Ca₂Ru₃CuGe₄ in No. 115
functional: DFT-r2SCAN
remark: metallic, and in good metals electrons carry most of the heat
ratio of bulk modulus to shear modulus: 2.16
P-wave velocity VP: 4.91 km s⁻¹
shear sound velocity: 2.63 km s⁻¹
Debye sound velocity vD: 2.94 km s⁻¹
Debye characteristic temperature: 334 K
κ_min: 0.83 W/m-K